Within r2SCAN, LaTe (Fm-3m) (on the lattice of InTe) is found to have a λep of 0.396 and a mean free path le of conduction electrons at 300 K of 7.263 nm.

Within r²SCAN+rVV10, BeCaGe (P4/nmm, no. 129) is found to have a cell volume per atom of 18.4 Å³/atom.

Within PET-OMat-S (machine-learned potential), In2Zn (Fm-3m, no. 225) is found to have a lowest zone-centre optic mode frequency (negative when imaginary) of 93.86 1/cm.

Within PBE+D3(BJ), Rb2SeBr3Cl3 (R-3m, no. 166) is found to have a heat of formation of -1.23 eV/atom.